DFT results

MnPtAl [P6$_{3}$/mmc, no. 194], (11$\bar{2}$0)-oriented surface, 4.3 Å thick layer by MACE-MPA-0 (machine-learned potential) => surface energy 1.46 J/m²
BaGa$_{2}$Ge$_{2}$ [I4/mmm, no. 139], (100)-oriented surface, 17.8 Å thick layer by r²SCAN => surface energy 0.51 J/m²